Q: What does r2SCAN give for AgNbO4 in P-1, No. 2 (remark: the magnetic order is undecided)?
A: The net magnetic moment μ is 0.00 μ_B/atom.